First-principles data

compound & method & remark & valence offset (film less substrate) [eV] & conduction offset (film less substrate) [eV] \\
\hline
Fd$\bar{3}$m ZnAl$_{2}$O$_{4}$(110)/F$\bar{4}$3m GaN(110) heterointerface & r2SCAN+rVV10 with HSE06 band edges & - & -1.51 & 1.52 \\
P21/m ZrS3(001) on P-1 HfZrO4(001) [baddeleyite (001)] & r2SCAN+rVV10 with HSE06 band edges & - & 1.38 & -2.02 \\
Pm$\bar{3}$m SrTiO$_{3}$(110)/Pm$\bar{3}$m KMgF$_{3}$(110) heterointerface, fit 2 & r2SCAN+rVV10 with HSE06 band edges & - & 3.36 & -3.10 \\
Pm$\bar{3}$m Rb$_{3}$AuO(110)/Fm$\bar{3}$m CaTe(100) heterointerface & r2SCAN+rVV10 with HSE06 band edges & - & 1.51 & 0.46 \\
P6$_{3}$/mmc Sc$_{2}$O$_{2}$S(0001)/4H SiC(10$\bar{1}$0) heterointerface, fit 3 & r2SCAN+rVV10 with HSE06 band edges & - & -0.713 & -0.612 \\
Fmmm Rb$_{2}$P$_{3}$(111)/F$\bar{4}$3m InP(100) heterointerface & r2SCAN+rVV10 with HSE06 band edges & - & 0.298 & 0.272 \\
C2/m SrBi$_{2}$O$_{4}$(100)/I4/mmm Ba$_{2}$ZrO$_{4}$(001) heterointerface & r2SCAN+rVV10 with HSE06 band edges & - & -0.58 & -1.65 \\
F-43m CdS(100) on P-4m2 AlInAs2(001) [zincblende (100)], fit 4 & r2SCAN+rVV10 with HSE06 band edges & not checked against measurements & -1.02 & -0.31 \\
Fd-3m Y2Ti2O7(100) on P21/m Zn3Mo2O9(10-2) & r2SCAN+rVV10 with HSE06 band edges & - & 0.0694 & 0.166 \\
I$\bar{4}$2d CdSiAs$_{2}$(110)/I$\bar{4}$2d AgGaS$_{2}$(110) heterointerface, fit 2 & r2SCAN+rVV10 with dielectric-dependent hybrid r2SCAN band edges & this method missed its lab check & 1.26 & 0.15 \\
F$\bar{4}$3m SiC(110)/P$\bar{4}$3n Ag$_{3}$PO$_{4}$(110) heterointerface & r2SCAN+rVV10 with HSE06 band edges & - & 0.91 & 1.36 \\
P4/nmm LaOF(101)/F$\bar{4}$3m BeS(111)B heterointerface, fit 2 & r2SCAN+rVV10 with HSE06 band edges & - & -1.72 & 0.592 \\
R$\bar{3}$m CuAlO$_{2}$(01$\bar{1}$2)/P$\bar{4}$m2 InGaAs$_{2}$(112) [zincblende (110)] heterointerface & r2SCAN+rVV10 with HSE06 band edges & - & -1.40 & 1.54 \\
P3$_{1}$21 GaPO$_{4}$(10$\bar{1}$2)/I4/mmm Ca$_{4}$Sb$_{2}$O(001) heterointerface & r2SCAN+rVV10 with HSE06 band edges & - & -4.02 & 1.33 \\
F-43m CdSe(110) on Fd-3m Ca2Ta2O7(110) & r2SCAN+rVV10 with HSE06 band edges & - & 0.26 & -2.07 \\
P4$_{1}$2$_{1}$2 SiO$_{2}$(101)/I4$_{1}$/amd Mg$_{2}$NF(100) heterointerface & r2SCAN+rVV10 with HSE06 band edges & - & -2.57 & 1.32 \\